With r2SCAN+rVV10, we obtain for monoclinic Sr(HS2)(SH) in P21 a hole self-trapping energy of 0.56 eV and a depth of the self-trapped hole's level of 1.37 eV.